{"formula": "α-Al2O3", "sg": "R-3c", "case": "Zn–Y complex (Zn_Al–Y_Al)", "xc": "PBE0", "(2+/+) double donor level above the valence band [eV]": 0.49, "(+/0) donor level above the valence band [eV]": 1.05, "acceptor ionization energy (0/−) [eV]": 1.64}
{"formula": "LiNbO2", "sg": "P63/mmc", "case": "Na substituting for Nb, 1 in 8", "xc": "MACE-MPA-0 (machine-learned potential)", "energy of substitution [eV]": 1.6}